First-principles data

Compound; Space group; Functional; Result
LiRbSe₂O₇; P1̄; DFT-r2SCAN; "unit-cell volume 337.0 Å³; number of formula units Z 2"
CuPS; Pbcn; DFT-r2SCAN; unit cell volume (24 atoms) 415.2 Å³
CuLuSrTe₃; Cmcm; DFT-PBE; volume of the unit cell (24 atoms) 706.3 Å³
tin ditelluride; P3̄m1; DFT (LDA); "unit cell volume 87.81 Å³; number of formula units Z 1; volume per atom 29.27 Å³"